Computed values

ZrPt8 intermetallic (space group No. 139)
functional: PET-MAD corrected by r2SCAN, by thermodynamic integration
melting temperature from a DFT-corrected interatomic potential: 1593 K
enthalpy of fusion from a DFT-corrected potential: 200.7 kJ/mol
ΔV/V on melting (DFT-corrected MLIP): 6.5 %

Cd3ZnSe4 (cadmium zinc selenide) (space group No. 215)
functional: PET-MAD corrected by r2SCAN+rVV10, by thermodynamic integration
melting temperature from a DFT-corrected interatomic potential: 1168 K
enthalpy of fusion from a DFT-corrected potential: 113.6 kJ/mol
ΔV/V on melting (DFT-corrected MLIP): -3.2 %